DFT results

r2SCAN+U run on Ba4CoRe2O12 in R-3m finished: Re quadrupolar coupling constant CQ (absolute value) = 186 MHz, Re NQR frequency ν_NQR (highest line) = 55.9 MHz
DFT (r2SCAN) run on Ba2HfTiN4 in P4mm, at 600 kelvin finished: median free path of the heat carriers = 9.0 nm, median group velocity of heat-carrying phonons = 2.3 km/s, median lifetime of heat-carrying phonons = 4.6 ps
HSE06 with spin–orbit coupling run on Zn2Sn2Sb3P in C2, electrons finished: maximum power factor per unit relaxation time (PF/τ) at 300 K = 10 ×10¹⁰ W/(m K² s), maximum power factor per unit relaxation time (PF/τ) at 600 K = 35 ×10¹⁰ W/(m K² s), maximum power factor per unit relaxation time (PF/τ) at 900 K = 64 ×10¹⁰ W/(m K² s)
DFT (r2SCAN) run on Ba2AgSi in Amm2 finished: Ba-5d N(EF) per eV per Ba atom = 0.78, Ag-4d N(EF) per eV per Ag atom = 0.047, Si-3p N(EF) per eV per Si atom = 0.37
DFT (r2SCAN) run on Sc3FeB7 in Cmcm (remark: metallic, and in good metals electrons carry most of the heat) finished: Pugh's ductility index (B/G) = 1.03, longitudinal acoustic velocity = 10.5 km/s, S-wave velocity VS = 6.84 km/s, average sound speed v_avg = 7.51 km/s, characteristic Debye temperature Θ = 1048 K, minimum lattice thermal conductivity = 3.0 W/(m·K)
r2SCAN+U run on LiFeP2O7 in P2_1, at 300 kelvin finished: upper cut-off frequency enclosing 50% of the integrated spectral thermal conductivity κ(ω) = 60 cm^-1, upper cut-off frequency enclosing 90% of the integrated spectral thermal conductivity κ(ω) = 156 cm^-1
r2SCAN+rVV10 shifted to the HSE06 gap run on KBa2PaSe5 in Immm finished: calculated blueshift of the absorption onset from the bandgap = 0.28 eV, photon energy at which the direct absorption coefficient reaches 10 μm⁻¹ = 2.63 eV, 589 nm absorption coefficient due to k-conserving transitions = 0.027 per μm, photovoltaic efficiency limit of a 0.5 μm film from direct optical transitions = 15.9 %
r2SCAN with HSE06 band edges run on spinel Mg2SiO4, H in an interstitial position, at the chemical potential limit most favorable to the defect finished: E_f(q = +1, EF = E_VBM) = -1.55 eV, E_f(q = 0, EF = E_VBM) = 4.25 eV, E_f(q = -1, EF = E_VBM) = 8.23 eV
DFT (r2SCAN) run on Ti2Co2Pt2ZnAl in P-4m2 finished: Zn quadrupolar coupling constant CQ (absolute value) = 0.192 MHz, Zn NQR frequency ν_NQR (highest line) = 0.058 MHz, electric field gradient Vzz at Al = -0.03 ×10²¹ V/m²
DFT (r2SCAN) run on Sc3HfCo4 in Pmmm finished: modulus of the Sc atomic spin moment with SO coupling = 0.35 μB, modulus of the Hf atomic spin moment with SO coupling = 0.29 μB, modulus of the Co atomic spin moment with SO coupling = 1.17 μB, total spin mag. moment incl. SO coupling = 1.55 μB per formula unit
BEEF-vdW run on In3Ge in I4/mmm (remark: doubtful) finished: mean density of states in a window of roughly ±0.2 eV centred on EF = 0.494 states/eV per atom
HSE06, of the electrons alone, at long wavelengths run on LiSc(CN2)2 in C2/m finished: n_max − n_min = 0.703, refraction index = 1.958
r2SCAN+rVV10 with HSE06 band edges run on tetragonal Zr2Si (101) on a hexagonal GaN (10-10) substrate (remark: this method failed a lab check: a barrier's change between two metals on one substrate) finished: n-type Schottky barrier = 0.95 eV, p-type Schottky barrier = 2.25 eV
LAK run on LiMgH3(11-20) surface in R-3, t_film = 7.4 Å (remark: doubtful: it includes the strain energy of another functional's geometry) finished: surface energy σ = 0.60 J m-2
DFT (r2SCAN) run on Pt4AuIn in P2_1/m finished: Pt-5d N(EF) per eV per Pt atom = 0.73, Au-5d N(EF) per eV per Au atom = 0.13, In-5s N(EF) per eV per In atom = 0.11, In-5p N(EF) per eV per In atom = 0.16
DFT (PBEsol) run on La3CoSn in Pm-3m finished: ν_VRH = 0.288, isotropic aggregate VP = 3.604 km/s, polycrystalline transverse sound velocity = 1.968 km/s, Debye temperature from elastic constants = 214.5 K